Computed values

| Formula | Symmetry | Theory | Result |
|---|---|---|---|
| Mg4PbGe (magnesium lead germanide) | #123 | AM05 | volume of the unit cell 146.5 Å³; number of atoms in the cell 6; volume per atom 24.42 Å³ |
| AlGaB2P4 | #6 | DFT-LDA | volume of the unit cell 123.7 Å³; number of formula units Z 1 |
| W2C | P-31m | MACE-MPA-0 (machine-learned potential) | volume of the unit cell 114.7 Å³; number of formula units Z 3 |
| SrCaC2O6 | #14 | r²SCAN | volume of the unit cell 266.0 Å³; number of formula units Z 2 |
| intermetallic TiCoCuZn | #216 | r²SCAN | volume of the unit cell 205.8 Å³; number of formula units Z 4 |
| 2H-zinc selenide | - | r²SCAN | volume of the unit cell 90.54 Å³; number of atoms in the cell 4; volume per atom 22.64 Å³ |
| InNb6O11B2 | #164 | r²SCAN | volume of the unit cell (20 atoms) 270.6 Å³ |
| CeMo2CSi2 | P4/mmm | MACE-MPA-0 (machine-learned potential) | volume of the unit cell 96.95 Å³; number of formula units Z 1 |
| ScNb2O6 (scandium niobium oxide) | #136 | r²SCAN | volume of the unit cell 214.0 Å³; number of atoms in the cell 18 |
| YNiGe3 | Cmmm | GGA-PBEsol | volume of the unit cell (20 atoms) 350.6 Å³; volume per atom 17.53 Å³ |
| InSbSe | #12 | r2SCAN+rVV10 | volume of the unit cell 364.4 Å³; number of atoms in the cell 12 |
| intermetallic NiAu | #129 | PET-OMat-S (machine-learned potential) | volume of the unit cell (Z = 2) 57.32 Å³ |